First-principles data

[r2SCAN+rVV10] CdRbCsSiSe4 in Pca2_1, no. 29: magnetic moment = 0.00 μB/formula unit
[r2SCAN] Al3Mn5V8 in R3m, no. 160: magnetic moment = 11.12 μB/formula unit
[r2SCAN] IrUGe in Pnma, no. 62: total magnetic moment = 0.00 μB per formula unit
[r2SCAN] Hf2AlN MAX phase in P63/mmc: net moment per formula unit = 0.00 μB